DFT results

crystal; symmetry; case; theory; result
TiPd₂; #139; -; r²SCAN+D3(BJ); density of states within about 0.4 eV of the Fermi level 0.585 states/eV per atom
Mn2Se3; R-3; -; mBEEF; "density of states within about 0.4 eV of the Fermi level 0.460 states/eV per atom; spin polarisation near the Fermi level 31.55 %; largest spin moment on one atom 3.752 μB"
ordered YSn₀.₅Ge₀.₅; #12; superlattice, 2/2 stacking; HSE06; density of states within about 0.4 eV of the Fermi level 0.411 states/eV per atom
MnTiSb2; P-3m1; spins 120° spiral; LDA; "density of states within about 0.4 eV of the Fermi level 0.995 states/eV per atom; largest spin moment on one atom 2.714 μB; energy relative to the parallel start 88.46 meV per Mn atom"
Hf3Ta2SbN6; P3m1; on the lattice of Hf3Ta2WN6; r2SCAN; density of states within about 0.4 eV of the Fermi level 0.188 states/eV per atom
PdCuTe₄; #10; -; LDA (VWN); density of states within about 0.4 eV of the Fermi level 0.526 states/eV per atom
B2 PdAl; #221; -; rev-vdW-DF2; "density of states within about 0.4 eV of the Fermi level 0.324 states/eV per atom; shear modulus (Hill average) 50.22 GPa; Young's modulus (Hill average) 136.1 GPa; elastic constant C11 190.0 GPa; elastic constant C12 140.1 GPa; elastic constant C44 79.96 GPa"
La₃GaO; #12; neutral O vacancy (V_O), simulation box of 30 atoms; LDA; density of states within about 0.4 eV of the Fermi level 0.995 states/eV per atom